First-principles data

We ran DFT-PBEsol on Ag4Cd2Al3 in R-3m and found that its unit cell volume (hexagonal axes, 27 atoms) is 461.7 Å³.
When AgHf2Sb3 in P-4m2 is calculated with DFT-PBEsol, the unit-cell volume (6 atoms) is 132.5 Å³.
When Be2SSe in P-4m2 is calculated with PBEsol+D3(BJ), the cell volume is 60.59 Å³, the number of formula units Z is 1 and the volume per atom is 15.15 Å³.
When Ti5V2N8 in C2/m is calculated with r2SCAN-L, the cell volume V (Z = 2) is 290.4 Å³.
We ran DFT-r2SCAN on Al4GaAs5 in I-4 and found that its volume of the conventional unit cell (20 atoms) is 456.9 Å³.
We ran rVV10 on hafnium diselenide (HfSe2) in P63mc and found that its unit cell volume is 157.2 Å³ and its number of formula units Z is 2.
We ran DFT-PBEsol on Cs2Rb2Li2BiSb in Pm and found that its volume of the conventional unit cell is 325.6 Å³, its number of formula units Z is 1 and its volume per atom is 40.70 Å³.
We ran r2SCAN+U on MgNiTi2O6 in R3 and found that its conventional cell volume (hexagonal axes, 30 atoms) is 305.7 Å³.
When Hf3BN in R-3m is calculated with DFT-r2SCAN, the unit cell volume (hexagonal axes, 30 atoms) is 436.2 Å³.
We ran DFT-r2SCAN on Ba4GaSn3 in Pmm2 and found that its volume of the conventional unit cell is 312.3 Å³ and its number of formula units Z is 1.
We ran r2SCAN+rVV10 on Ta11Re2Os3Se2 in P4mm and found that its unit cell volume (18 atoms) is 309.4 Å³.
We ran DFT-PBEsol on Ba3Sn2PbO9 in P-3m1 and found that its cell volume (15 atoms) is 218.2 Å³.